Computed values

Formula  Space group  System  Functional  Remark  Result
Ba<sub>3</sub>TiS<sub>5</sub>  I4/mcm  Ti self-interstitial  r2SCAN+rVV10 with HSE06 band edges  further charges may be stable  number of unpaired electrons in the +3 charge state 1; number of unpaired electrons in the +2 charge state 2; number of unpaired electrons in the +1 charge state 3
NbIr<sub>3</sub>In<sub>2</sub>  P4/mmm  -  DFT-r2SCAN  -  D(E<sub>F</sub>) 0.51 per eV per atom